compound & symmetry & functional & unit cell volume [Å³] & number of formula units Z \\
\hline
monoclinic LiCo(SO₄)(OH) & P2₁/c & r²SCAN+U & 359.3 & 4 \\